Formula & Case & Method & Dynamical stabilization temperature (SCPH, r2SCAN-corrected potential) [K] \\
\hline
CaAl2Si2-type Cd$_2$BaAs$_2$ & temperature: 600 & self-consistent phonons (a learned potential corrected by r2SCAN+rVV10, on DFT's structure as the potential relaxed it when warm) & 0.0 \\